Calculated properties

We ran r2SCAN+rVV10 on La₃Pt₂ [R3̄m] and found that its ε′(633 nm) is -9.0 and its optical dielectric constant (imaginary part, 633 nm) is 14. We ran DFT-r2SCAN on MgHfZn₂ [P4/mmm] and found that its ε′(633 nm) is -0.62 and its optical dielectric constant (imaginary part, 633 nm) is 16. When SrAg₂Au [R3m] is calculated with DFT-r2SCAN, the ε′(633 nm) is -10 and the optical dielectric constant (imaginary part, 633 nm) is 7.4. When Sb2AsP [Pm] is calculated with r2SCAN+rVV10, the ε′(633 nm) is 2.5 and the optical dielectric constant (imaginary part, 633 nm) is 36. We ran DFT-r2SCAN on La₂GaSn₂ [C2/m] and found that its ε′(633 nm) is 7.4 and its optical dielectric constant (imaginary part, 633 nm) is 22. When Sc₃NiGe₃ [C2/m] is calculated with DFT-r2SCAN, the ε′(633 nm) is 5.7 and the optical dielectric constant (imaginary part, 633 nm) is 15. We ran DFT-r2SCAN on Sc2Rh5SnGe2 [P4/mbm] and found that its ε′(633 nm) is 6.7 and its optical dielectric constant (imaginary part, 633 nm) is 18. When RuAsO₄ [I4₁md] is calculated with DFT-r2SCAN, the ε′(633 nm) is 5.2 and the optical dielectric constant (imaginary part, 633 nm) is 6.4. When CePt₃B [P4mm] is calculated with DFT-r2SCAN, the ε′(633 nm) is 2.5 and the optical dielectric constant (imaginary part, 633 nm) is 34. We ran DFT-r2SCAN on YMgZn2 [P63/mmc] and found that its ε′(633 nm) is -1.1 and its optical dielectric constant (imaginary part, 633 nm) is 23. When Pd8Te [I4/mmm] is calculated with DFT-r2SCAN, the ε′(633 nm) is -15 and the optical dielectric constant (imaginary part, 633 nm) is 19. When Pd₄GaAl₃ [R3̄m] is calculated with DFT-r2SCAN, the ε′(633 nm) is -6.6 and the optical dielectric constant (imaginary part, 633 nm) is 1.7. When LaNi₄Ir [Cmmm] is calculated with DFT-r2SCAN, the ε′(633 nm) is -7.2 and the optical dielectric constant (imaginary part, 633 nm) is 28. We ran DFT-r2SCAN on CoNi₂Ir [P2/m] and found that its ε′(633 nm) is -13 and its optical dielectric constant (imaginary part, 633 nm) is 28. When K₂Ag [P6/mmm] is calculated with DFT-r2SCAN, the ε′(633 nm) is -5.2 and the optical dielectric constant (imaginary part, 633 nm) is 10. When La3Pd2Cu9 [Immm] is calculated with DFT-r2SCAN, the ε′(633 nm) is -4.0 and the optical dielectric constant (imaginary part, 633 nm) is 15.